Computed values

Q: What does HSE06 give for an interstitial F atom adjacent to a substitutional B dopant in diamond cubic Si?
A: The spin magnetic moment in the 0 charge state is 0 μ_B.

Task: estimate the HSE06 result for a Sn vacancy defect adjacent to a Sb-for-Sn substitution in cassiterite (SnO2) (remark: the host may rearrange around Sb_Sn–v_Sn(0); Sb_Sn–v_Sn can rearrange into a lower defect).
Answer: spin magnetic moment in the 0 charge state 1 μ_B

Task: estimate the HSE06 result for a Zn-for-In substitution adjacent to a C-for-P substitution in zinc-blende InP [F-43m, #216] (remark: C_P–Zn_In(+2) can rearrange into a lower defect; the host may rearrange around C_P–Zn_In(+2)).
Answer: spin magnetic moment in the +2 charge state 0 μ_B

Q: What does HSE06 give for Mg on Si's site next to P on Si's site in beta-Si3N4 [P63/m]?
A: The spin magnetic moment in the +1 charge state is 2 μ_B, the spin magnetic moment in the 0 charge state is 1 μ_B, the spin magnetic moment in the -1 charge state is 0 μ_B and the spin magnetic moment in the -3 charge state is 0 μ_B.

Task: estimate the HSE06 result for an O vacancy defect adjacent to a Sn-for-Ga substitution in monoclinic Ga1 In1 O4 Zn1 [P2/m, #10] (an ordered alloy).
Answer: spin magnetic moment in the +3 charge state 0 μ_B and spin magnetic moment in the +1 charge state 0 μ_B

Q: What does HSE06 give for N on O's site next to a vacancy of O in anatase TiO2 [I41/amd] (remark: N_O–v_O(+7) may not be converged; a level of N_O–v_O may be missing)?
A: The spin magnetic moment in the +7 charge state is 0 μ_B.

Task: estimate the HSE06 result for a C vacancy defect adjacent to an Al-for-Si substitution in 4H-SiC [P63mc, #186].
Answer: spin magnetic moment in the +1 charge state 0 μ_B, spin magnetic moment in the 0 charge state 1 μ_B and spin magnetic moment in the -2 charge state 1 μ_B

Q: What does HSE06 give for a Zr-for-Al substitution adjacent to a C-for-Al substitution in alpha-Al2O3 (remark: C_Al–Zr_Al(-2) has rearranged away from the named sites; the host may rearrange around C_Al–Zr_Al(-2))?
A: The spin magnetic moment in the -2 charge state is 0 μ_B.

Task: estimate the HSE06 result for a Sn-for-In substitution in CuAu-type InGaAs2 (an ordered alloy).
Answer: spin magnetic moment in the +1 charge state 0 μ_B

Q: What does HSE06 give for an interstitial H atom adjacent to an As-for-Si substitution in zinc-blende SiGe (an ordered alloy) (remark: As_Si–H_i(0) can rearrange into a lower defect; As_Si–H_i can rearrange into a lower defect)?
A: The spin magnetic moment in the 0 charge state is 0 μ_B.

Q: What does HSE06 give for C on Si's site next to C on Si's site in alpha-quartz SiO2 [P3221] (remark: the host may rearrange around C_Si–C_Si(-1))?
A: The spin magnetic moment in the -1 charge state is 1 μ_B.

Task: estimate the HSE06 result for Cd on Al's site in wurtzite AlN [P63mc].
Answer: spin magnetic moment in the +1 charge state 2 μ_B, spin magnetic moment in the 0 charge state 1 μ_B and spin magnetic moment in the -1 charge state 0 μ_B

Task: estimate the HSE06 result for an O-for-As substitution adjacent to a Be-for-Al substitution in zinc-blende AlAs.
Answer: spin magnetic moment in the 0 charge state 0 μ_B

Task: estimate the HSE06 result for a C-for-O substitution in beta-Ga2O3 (remark: C_O(+5) may not be converged).
Answer: spin magnetic moment in the +5 charge state 1 μ_B

Q: What does HSE06 give for an interstitial Li atom adjacent to a Lu-for-Hf substitution in monoclinic HfO2 (remark: some electrons of Lu_Hf–Li_i(-2) may be the host's own)?
A: The spin magnetic moment in the -2 charge state is 0 μ_B.

Task: estimate the HSE06 result for As on Te's site in zinc-blende CdTe [F-43m] (remark: the host may rearrange around As_Te(+1)).
Answer: spin magnetic moment in the +1 charge state 0 μ_B